Simulation summary

Compound & Space group & Method & E$_{f}$ [eV/atom] \\
\hline
In$_{4}$BSb$_{5}$ & R3m, rhombohedral & r2SCAN & 0.05 \\